r2SCAN run on CsHgF2 [P4/mmm] finished: cell volume = 220.2 Å³, number of formula units Z = 2
MACE-MPA-0+D3(BJ) (machine-learned potential) run on In3GaP4 [P-43m] finished: cell volume (8 atoms) = 195.8 Å³